DFT results

According to DFT-r2SCAN, hexagonal CuAg<sub>6</sub>Sn<sub>2</sub> (space group P-62m) has an E<sub>form</sub> of 0.10 eV atom⁻¹.
According to DFT-r2SCAN, tetragonal Ga<sub>2</sub>Al (space group P4/mmm) has a second-order elastic constant C<sub>11</sub> of 68.3 GPa, a second-order elastic constant C<sub>12</sub> of 43.5 GPa, a second-order elastic constant C<sub>13</sub> of 63.9 GPa, a second-order elastic constant C<sub>33</sub> of 106 GPa, a second-order elastic constant C<sub>44</sub> of 5.0 GPa and a second-order elastic constant C<sub>66</sub> of 9.2 GPa.